Computed values

r2SCAN+U predicts that triclinic Bi25 O39 Ti1 (P1) has a Bi 6s partial density of states at the Fermi level per eV per Bi atom of 0.015, a Bi 6p partial density of states at the Fermi level per eV per Bi atom of 0.21, a Ti 3d partial density of states at the Fermi level per eV per Ti atom of 0.042 and an O 2p partial density of states at the Fermi level per eV per O atom of 0.030.
r2SCAN predicts that SrPt5As2 (Immm) has a Sr 4d partial density of states at the Fermi level per eV per Sr atom of 0.26, a Pt 5d partial density of states at the Fermi level per eV per Pt atom of 0.66, an As 4s partial density of states at the Fermi level per eV per As atom of 0.051 and an As 4p partial density of states at the Fermi level per eV per As atom of 0.55.